Calculated properties

crystal, symmetry, system, method, wire-grid PER at 193 nm [dB], transmission of the wire grid at 193 nm [%]
HfTiInN, "P-3m1, trigonal", -, "Meep, on r2SCAN", 17.8, 28
La3Pt8Ga3, "C2/m, monoclinic", "gap: HSE06, wavelength: 193, period: 40, width: 12, height: 150", "Meep, on r2SCAN", 30.4, 49
Nd6IrO12, R-3, -, "Meep, on r2SCAN with the gap of HSE06", 19.8, 29